Simulation summary

At the DFT (r2SCAN) level, tetragonal ZrTaMnRu in No. 99 shows a Ru 4d PDOS per atom integrated over occupied states of 7.3 and a ruthenium 4d band centre (filled states only, Fermi level at zero) of -3.13 eV. At the r²SCAN with spin–orbit coupling level, hole carriers in monoclinic PON in No. 9 shows a S at carrier concentration 1e+18 cm⁻³ and T = 600 K of 695 μV/K, a S at carrier concentration 1e+19 cm⁻³ and T = 600 K of 498 μV/K, a S at carrier concentration 1e+20 cm⁻³ and T = 600 K of 305 μV/K and a S at carrier concentration 1e+21 cm⁻³ and T = 600 K of 147 μV/K. According to DFT (r2SCAN), tetragonal Y<sub>2</sub>Cu<sub>3</sub>AuAl<sub>4</sub> in No. 115 has a bulk modulus B<sub>0</sub> of 103 GPa. At the r²SCAN+U level, a (11-1) slab of triclinic PdWO<sub>4</sub> in No. 2 (on: cation) shows an adsorption energy E<sub>ads</sub> of H<sub>2</sub>O on a surface metal or metalloid cation of -0.99 eV, an adsorption energy E<sub>ads</sub> of NH<sub>3</sub> on a surface metal or metalloid cation of -1.31 eV and a relative energy of adsorption ΔE<sub>ad</sub>(H<sub>2</sub>O) − ΔE<sub>ad</sub>(NH<sub>3</sub>) at a surface metal or metalloid ion of 0.33 eV. According to HSE06 with spin–orbit coupling, electrons in LaWBO6 in P21 has a S at carrier concentration 1e+18 cm⁻³ and T = 600 K of -747 μV/K, a S at carrier concentration 1e+19 cm⁻³ and T = 600 K of -549 μV/K, a S at carrier concentration 1e+20 cm⁻³ and T = 600 K of -350 μV/K and a S at carrier concentration 1e+21 cm⁻³ and T = 600 K of -154 μV/K. At the r²SCAN+rVV10 with HSE06 band edges level, the point defect Sr<sub>Ag</sub> in monoclinic AgMgGaSe<sub>3</sub> in No. 8 shows a (1+/0) charge transition level above the VBM of 1.27 eV and a (1+/0) charge transition level below the CBM of 0.03 eV. At the DFT (r2SCAN) level, zabuyelite (Li2CO3) in C2/c shows a Li root mean square displacement (1D RMSD) at 298 K of 0.118 Å, a C root mean square displacement (1D RMSD) at 298 K of 0.090 Å and an O root mean square displacement (1D RMSD) at 298 K of 0.113 Å. At the r²SCAN+U level, BaNpMoO6 in C2 shows a distance to the convex hull of 227 meV atom⁻¹ and a mass density of 6.25 g/cm³. At the DFT (r2SCAN) level, NdAgAs2 in P4/nmm shows a bare Drude plasma energy of 4.97 eV, a smallest eigenvalue of the unscreened plasma frequency tensor of 0.98 eV, a lowest bulk plasmon energy of 14.88 eV, a solar absorptance of an opaque sample of 48 %, a luminous transmittance of a 10 nm thick film of 36 % and a spectral extent of optical hyperbolicity of 1.01 eV. At the hybrid DFT (HSE06) level, the point defect P<sub>S</sub> in r-BS shows a (0/1-) charge transition level above the VBM of 0.81 eV and a (0/1-) charge transition level below the CBM of 2.14 eV. According to DFT (PBEsol), monoclinic Hf<sub>4</sub>V in No. 12 has a magnetic moment of 0.29 μ_B/atom. At the r²SCAN+rVV10 level, monoclinic Sc<sub>5</sub>Se<sub>8</sub> in No. 12 shows a Sc 3d projected DOS at the Fermi level (states/eV per Sc atom) of 0.087 and a Se 4p projected DOS at the Fermi level (states/eV per Se atom) of 0.52. At the PET-OMat-S (machine-learned potential) level, orthorhombic SrEuPt<sub>2</sub>Ge<sub>6</sub> in No. 38 shows a lowest Γ-point phonon frequency excluding acoustic modes (imaginary reported as negative) of 63.20 cm^-1. At the DFT (r2SCAN) level, monoclinic Ba<sub>2</sub>SrPbS<sub>4</sub> in No. 10 shows a mass density of 4.819 g/cm³, an average nearest-neighbor distance of 3.079 Å, a lattice constant a of 7.600 Å, a b of 4.399 Å, a length of lattice vector c of 7.625 Å and a conventional-cell β of 109.5 degrees. According to r²SCAN with HSE06 band edges, the point defect Be<sub>Ge</sub> in tetragonal BeZnGe<sub>2</sub>As<sub>4</sub> in No. 121 (Δμ at the growth limit of lowest defect ΔH<sub>f</sub>) (remark: further charges may be stable) has an E<sub>f</sub>(q = 0, E<sub>F</sub> = E<sub>VBM</sub>) of 1.30 eV, an E<sub>f</sub>(q = -1, E<sub>F</sub> = E<sub>VBM</sub>) of 1.32 eV and an E<sub>f</sub>(q = -2, E<sub>F</sub> = E<sub>VBM</sub>) of 1.42 eV. At the r²SCAN+rVV10 level, C9H12LiNO3 in P-1 shows a B/G of 2.33, a v<sub>l</sub> of 3.79 km s⁻¹, a transverse sound velocity of 1.98 km s⁻¹, an average elastic wave velocity v<sub>m</sub> of 2.22 km s⁻¹, a Debye temperature (Θ<sub>D</sub>) of 322 K and a minimum lattice contribution to the thermal conductivity of 1.0 W/(m K).